First-principles data

## Rb2FeO4 (Pnma)
DFT (r2SCAN) results
shear modulus: 15 GPa
Young's modulus: 38 GPa

## MgFeV(P2O7)2 (P1)
r2SCAN+U results
shear modulus: 44.6 GPa
Young's modulus: 111 GPa
Poisson ratio: 0.24
density: 3.06 g/cm³
hydrostatic bulk modulus: 65.7 GPa
universal anisotropy index: 0.71